We ran r2SCAN meta-GGA on Pt9PdTa2 (P4/mmm) and found that its volume-normalised absorption cross-section of a small spherical particle in water over 400–700 nm is 9.3 μm²/μm³ and its volume-normalised absorption cross-section of a small spherical particle in water over 700–1350 nm is 2.7 μm²/μm³.
When Ag6Ca2Ba (P6/mmm) is calculated with r2SCAN meta-GGA, the volume-normalised absorption cross-section of a small spherical particle in water over 400–700 nm is 34 μm²/μm³ and the volume-normalised absorption cross-section of a small spherical particle in water over 700–1350 nm is 7.2 μm²/μm³.
When Ba2Pt4InSb3 (P-4m2) is calculated with r2SCAN meta-GGA, the volume-normalised absorption cross-section of a small spherical particle in water over 400–700 nm is 24 μm²/μm³ and the volume-normalised absorption cross-section of a small spherical particle in water over 700–1350 nm is 7.5 μm²/μm³.
We ran r2SCAN meta-GGA on Zn3Ag2Cu (C2/m) and found that its volume-normalised absorption cross-section of a small spherical particle in water over 400–700 nm is 16 μm²/μm³ and its volume-normalised absorption cross-section of a small spherical particle in water over 700–1350 nm is 2.3 μm²/μm³.
We ran r2SCAN+rVV10 on La2GeAs (Cmcm) and found that its volume-normalised absorption cross-section of a small spherical particle in water over 400–700 nm is 12 μm²/μm³ and its volume-normalised absorption cross-section of a small spherical particle in water over 700–1350 nm is 6.8 μm²/μm³.
We ran r2SCAN meta-GGA on NiScBC (P4/nmm) and found that its volume-normalised absorption cross-section of a small spherical particle in water over 400–700 nm is 15 μm²/μm³ and its volume-normalised absorption cross-section of a small spherical particle in water over 700–1350 nm is 5.4 μm²/μm³.
When Ta3PdCu (I4mm) is calculated with r2SCAN meta-GGA, the volume-normalised absorption cross-section of a small spherical particle in water over 400–700 nm is 11 μm²/μm³ and the volume-normalised absorption cross-section of a small spherical particle in water over 700–1350 nm is 5.0 μm²/μm³.
When AlZn2RhY4 (R-3m) is calculated with r2SCAN meta-GGA, the volume-normalised absorption cross-section of a small spherical particle in water over 400–700 nm is 16 μm²/μm³ and the volume-normalised absorption cross-section of a small spherical particle in water over 700–1350 nm is 7.3 μm²/μm³.
When SnRh5Sc2B2 (P4/mbm) is calculated with r2SCAN meta-GGA, the volume-normalised absorption cross-section of a small spherical particle in water over 400–700 nm is 14 μm²/μm³ and the volume-normalised absorption cross-section of a small spherical particle in water over 700–1350 nm is 5.1 μm²/μm³.
We ran r2SCAN meta-GGA on Ti4MnCo3 (P4/mmm) and found that its volume-normalised absorption cross-section of a small spherical particle in water over 400–700 nm is 7.7 μm²/μm³ and its volume-normalised absorption cross-section of a small spherical particle in water over 700–1350 nm is 4.2 μm²/μm³.
When CmAs (Fm-3m) is calculated with r2SCAN+rVV10, the volume-normalised absorption cross-section of a small spherical particle in water over 400–700 nm is 11 μm²/μm³ and the volume-normalised absorption cross-section of a small spherical particle in water over 700–1350 nm is 5.4 μm²/μm³.
We ran r2SCAN meta-GGA on Sr2Cu3Ga4Ge (P-4m2) and found that its volume-normalised absorption cross-section of a small spherical particle in water over 400–700 nm is 20 μm²/μm³ and its volume-normalised absorption cross-section of a small spherical particle in water over 700–1350 nm is 5.4 μm²/μm³.
When ZnNiTi2 (P4/mmm) is calculated with r2SCAN meta-GGA, the volume-normalised absorption cross-section of a small spherical particle in water over 400–700 nm is 13 μm²/μm³ and the volume-normalised absorption cross-section of a small spherical particle in water over 700–1350 nm is 5.7 μm²/μm³.
When Ca2YZrAs4 (P2/m) is calculated with r2SCAN meta-GGA, the volume-normalised absorption cross-section of a small spherical particle in water over 400–700 nm is 20 μm²/μm³ and the volume-normalised absorption cross-section of a small spherical particle in water over 700–1350 nm is 8.4 μm²/μm³.
We ran r2SCAN meta-GGA on Pt3Pd4Mg3P2 (Cmmm) and found that its volume-normalised absorption cross-section of a small spherical particle in water over 400–700 nm is 18 μm²/μm³ and its volume-normalised absorption cross-section of a small spherical particle in water over 700–1350 nm is 4.7 μm²/μm³.
When ZrSc2La (R3m) is calculated with r2SCAN meta-GGA, the volume-normalised absorption cross-section of a small spherical particle in water over 400–700 nm is 15 μm²/μm³ and the volume-normalised absorption cross-section of a small spherical particle in water over 700–1350 nm is 4.5 μm²/μm³.
We ran r2SCAN meta-GGA on Rh4Mn3Nb (P4/mmm) and found that its volume-normalised absorption cross-section of a small spherical particle in water over 400–700 nm is 11 μm²/μm³ and its volume-normalised absorption cross-section of a small spherical particle in water over 700–1350 nm is 3.0 μm²/μm³.
We ran r2SCAN+rVV10 on Bi2SnY6Te3 (C2/m) and found that its volume-normalised absorption cross-section of a small spherical particle in water over 400–700 nm is 13 μm²/μm³ and its volume-normalised absorption cross-section of a small spherical particle in water over 700–1350 nm is 8.9 μm²/μm³.
When Zr2P (Pnma) is calculated with r2SCAN meta-GGA, the volume-normalised absorption cross-section of a small spherical particle in water over 400–700 nm is 15 μm²/μm³ and the volume-normalised absorption cross-section of a small spherical particle in water over 700–1350 nm is 4.7 μm²/μm³.
We ran r2SCAN meta-GGA on RhCeNaH6 (F-43m) and found that its volume-normalised absorption cross-section of a small spherical particle in water over 400–700 nm is 15 μm²/μm³ and its volume-normalised absorption cross-section of a small spherical particle in water over 700–1350 nm is 18 μm²/μm³.
We ran r2SCAN meta-GGA on NiCoFe6 (R-3m) and found that its volume-normalised absorption cross-section of a small spherical particle in water over 400–700 nm is 16 μm²/μm³ and its volume-normalised absorption cross-section of a small spherical particle in water over 700–1350 nm is 4.5 μm²/μm³.
We ran r2SCAN meta-GGA on GaZn2CuY4 (R-3m) and found that its volume-normalised absorption cross-section of a small spherical particle in water over 400–700 nm is 15 μm²/μm³ and its volume-normalised absorption cross-section of a small spherical particle in water over 700–1350 nm is 7.5 μm²/μm³.
We ran r2SCAN meta-GGA on Y2Rh4Ga3Ge (P-4m2) and found that its volume-normalised absorption cross-section of a small spherical particle in water over 400–700 nm is 21 μm²/μm³ and its volume-normalised absorption cross-section of a small spherical particle in water over 700–1350 nm is 5.4 μm²/μm³.
We ran r2SCAN meta-GGA on Sc4Ir3Al16 (P4/mmm) and found that its volume-normalised absorption cross-section of a small spherical particle in water over 400–700 nm is 13 μm²/μm³ and its volume-normalised absorption cross-section of a small spherical particle in water over 700–1350 nm is 3.9 μm²/μm³.
We ran r2SCAN meta-GGA on NbVAl6 (P4/mmm) and found that its volume-normalised absorption cross-section of a small spherical particle in water over 400–700 nm is 7.1 μm²/μm³ and its volume-normalised absorption cross-section of a small spherical particle in water over 700–1350 nm is 1.9 μm²/μm³.
We ran r2SCAN meta-GGA on Sn2AuPt9 (P4/mmm) and found that its volume-normalised absorption cross-section of a small spherical particle in water over 400–700 nm is 13 μm²/μm³ and its volume-normalised absorption cross-section of a small spherical particle in water over 700–1350 nm is 3.4 μm²/μm³.
We ran r2SCAN meta-GGA on ZrGaSi (Cmcm) and found that its volume-normalised absorption cross-section of a small spherical particle in water over 400–700 nm is 9.1 μm²/μm³ and its volume-normalised absorption cross-section of a small spherical particle in water over 700–1350 nm is 6.6 μm²/μm³.
When Tb4Sb3 (I-43d) is calculated with r2SCAN+rVV10, the volume-normalised absorption cross-section of a small spherical particle in water over 400–700 nm is 15 μm²/μm³ and the volume-normalised absorption cross-section of a small spherical particle in water over 700–1350 nm is 9.1 μm²/μm³.
When GaPdAu2 (P4/mmm) is calculated with r2SCAN meta-GGA, the volume-normalised absorption cross-section of a small spherical particle in water over 400–700 nm is 16 μm²/μm³ and the volume-normalised absorption cross-section of a small spherical particle in water over 700–1350 nm is 5.8 μm²/μm³.
We ran r2SCAN meta-GGA on Cu5Ni2La4 (P2/m) and found that its volume-normalised absorption cross-section of a small spherical particle in water over 400–700 nm is 19 μm²/μm³ and its volume-normalised absorption cross-section of a small spherical particle in water over 700–1350 nm is 5.4 μm²/μm³.
We ran r2SCAN meta-GGA on RhNb15 (Pm-3m) and found that its volume-normalised absorption cross-section of a small spherical particle in water over 400–700 nm is 12 μm²/μm³ and its volume-normalised absorption cross-section of a small spherical particle in water over 700–1350 nm is 3.6 μm²/μm³.
When ZnCu4Pt5 (P4/mmm) is calculated with r2SCAN meta-GGA, the volume-normalised absorption cross-section of a small spherical particle in water over 400–700 nm is 18 μm²/μm³ and the volume-normalised absorption cross-section of a small spherical particle in water over 700–1350 nm is 4.2 μm²/μm³.